BaSrTl2I6 (R3) | SevenNet-l3i5 (machine-learned potential) | shear modulus (Hill average): 2.29 GPa | Young's modulus (Hill average): 6.49 GPa | elastic constant C11: 17.33 GPa | elastic constant C12: 13.15 GPa | elastic constant C13: 11.60 GPa | elastic constant C33: 12.66 GPa
La3P2Te (No. 71) | MACE-MPA-0 (machine-learned potential) | shear modulus (Hill average): 38.13 GPa | Young's modulus (Hill average): 95.48 GPa | Poisson's ratio (Hill average): 0.252 | longitudinal speed of sound in a polycrystal: 4.516 km/s | transverse speed of sound in a polycrystal: 2.600 km/s | elastic Debye temperature: 277.4 K
CsCdTlCl6 (P312) | MACE-MPA-0 (machine-learned potential) | shear modulus (Hill average): 4.18 GPa | Young's modulus (Hill average): 10.70 GPa | elastic constant C11: 24.04 GPa | elastic constant C12: 11.95 GPa | elastic constant C13: 3.95 GPa | elastic constant C33: 6.14 GPa
NbZn (No. 11) | PET-MAD-S 1.6 (machine-learned potential) | shear modulus (Hill average): 65.93 GPa | Young's modulus (Hill average): 171.5 GPa | Poisson's ratio (Hill average): 0.301 | longitudinal speed of sound in a polycrystal: 5.322 km/s | transverse speed of sound in a polycrystal: 2.840 km/s | elastic Debye temperature: 374.2 K